{"formula": "Ce9Ni26P12", "sg": "P-6m2", "xc": "r2SCAN", "magnetisation μ_0M [T]": 0.027, "spin polarisation P(E_F) [%]": 22}
{"formula": "RbYO2", "sg": "R-3m, No. 166", "xc": "LDA", "CBM effective mass [m_e]": 0.55}
{"formula": "Mn3Fe2Si3", "sg": "P63/mcm, No. 193", "xc": "r2SCAN", "largest atomic magnetic moment [Bohr magnetons]": 3.20, "magnetisation μ_0M [T]": 1.54, "abs(P(E_F)) [%]": 21, "energy advantage of parallel spin alignment over the best alternative arrangement [meV per magnetic atom]": 18.1}
{"formula": "BaCuS3", "sg": "P21, No. 4", "case": "300 K", "xc": "r²SCAN+rVV10", "remark": "metallic, and in good metals electrons carry most of the heat; the lattice part leaves out scattering by electrons, so may be too high", "phonon thermal conductivity [W/mK]": 1.7, "isotopically pure κ_ph [W/mK]": 1.8, "κ_L at 100 nm grain size [W/mK]": 1.2, "lattice thermal diffusivity [mm²/s]": 1.1, "volumetric heat capacity at constant volume [MJ/(m³ K)]": 1.59, "specific-heat-weighted anharmonic phonon linewidth in percent of frequency": 3.1}
{"formula": "HfTiC2", "sg": "R-3m", "case": "(10-14) surface", "xc": "RPBE", "remark": "on (10−14), next to C, Hf and Ti", "dissociative adsorption barrier of gas-phase N2 (RPBE) [eV]": 2.05, "dissociation barrier of adsorbed N2 (RPBE) [eV]": 2.16, "transition-state energy E_TS for dissociative adsorption of N2 with the RPBE functional [eV]": 2.05}
{"formula": "Hf3Ni/amorphous silica interface", "xc": "r²SCAN with HSE06 band edges", "remark": "a learned potential made the glass; doubtful", "hole injection barrier [eV]": 5.574}
{"formula": "ordered CoSb0.25As0.75", "sg": "Pm, No. 6", "xc": "r²SCAN + spin-orbit coupling", "magneto-crystalline anisotropy energy density K_MCA [MJ/m³]": 0.067, "magneto-crystalline anisotropy energy E_MCA [meV per magnetic atom]": 0.012}
{"formula": "Ca2Co3Cu", "sg": "R-3m, No. 166", "xc": "PBEsol", "minimum optical phonon frequency ω_min at the Γ point (imaginary modes negative) [cm^-1]": 129.7}
{"formula": "C14H15BrClN3O3", "sg": "P-1", "xc": "r²SCAN+rVV10", "electron effective mass along [001] [m_e]": 1.1, "electron m* at 26° relative to [111] [m_e]": 49}
{"formula": "Ba2(CO3)F2", "sg": "Pbcn, No. 60", "xc": "r2SCAN", "constant-volume specific heat (Cv, 298 K) [J g⁻¹ K⁻¹]": 0.409}
{"formula": "Sc2Rh3Au3", "sg": "Pmmm", "xc": "r2SCAN", "remark": "metallic, and in good metals electrons carry most of the heat", "Pugh ratio (K/G)": 2.38, "compressional wave velocity [km s⁻¹]": 4.60, "shear-wave speed c_s [km s⁻¹]": 2.39, "average sound velocity [km s⁻¹]": 2.67, "Debye temperature θ_D [K]": 315, "κ_min [W/mK]": 0.82}
{"formula": "La2Co3RuGe4", "sg": "P-4m2, No. 115", "xc": "PBEsol", "average DOS within approximately ±0.2 eV of the Fermi level [states/eV per atom]": 0.680, "DOS spin polarization near E_F [%]": 19.53, "isotropic shear modulus μ (Hill approximation) [GPa]": 64.69, "Hill-averaged Young's modulus [GPa]": 165.0, "elastic tensor component C11 [GPa]": 210.1, "elastic tensor component C12 [GPa]": 78.98}